Calculated properties

Compound, Space group, Functional, Result
C49 TiSi2, "Cmcm, no. 63", MACE-MPA-0 (machine-learned potential), unit cell volume 171.7 Å³; number of atoms in the cell 12
K2Li3Br5, "C2/m, no. 12", r2SCAN meta-GGA, unit-cell volume 545.0 Å³; number of formula units Z 2
Ga3Al3As3SbP2, "P31m, no. 157", GGA-PBEsol, unit cell volume (12 atoms) 273.0 Å³; volume per atom 22.75 Å³
HgTiO2Cl2, Pmm2, MACE-MPA-0+D3(BJ) (machine-learned potential), unit cell volume (Z = 1) 112.6 Å³; volume per atom 18.77 Å³
LaPd3, "P63/mmc, no. 194", optPBE-vdW, volume of the unit cell (Z = 4) 308.7 Å³
CrCo2Pt, "P4/mmm, no. 123", r2SCAN meta-GGA, unit-cell volume (Z = 1) 50.36 Å³
β1-Ni3Si, -, vdW-DF-cx, conventional cell volume 41.63 Å³; number of atoms in the cell 4
Pd6SiSb2, P-62m, MACE-MPA-0 (machine-learned potential), unit cell volume (9 atoms) 149.0 Å³
YZn2, "Imma, no. 74", r2SCAN meta-GGA, unit-cell volume 236.6 Å³; number of formula units Z 4
RuPt2Al3, "P4/mmm, no. 123", PET-MAD-S 1.6 (machine-learned potential), cell volume V 83.80 Å³; number of formula units Z 1
Zr2Rh2In, P4/mbm, PET-OMat-S (machine-learned potential), conventional cell volume 189.9 Å³; number of formula units Z 2
Li2CoSnS4, "Fmm2, no. 42", GGA-PBEsol, unit cell volume 652.7 Å³; number of formula units Z 4; volume per atom 20.40 Å³
rock-salt ZrC, "Fm-3m, no. 225", r2SCAN meta-GGA, unit cell volume 104.6 Å³; number of atoms in the cell 8; volume per atom 13.07 Å³
Cr3ReB2, Fdd2, r2SCAN meta-GGA, unit cell volume 478.6 Å³; number of formula units Z 8; volume per atom 9.970 Å³
TaRuFe4, F-43m, HSE06 hybrid DFT, unit cell volume (24 atoms) 324.9 Å³; volume per atom 13.54 Å³
Cu2Te2O5Cl2, "P-4, no. 81", r²SCAN+U, unit-cell volume (Z = 2) 375.3 Å³; volume per atom 17.06 Å³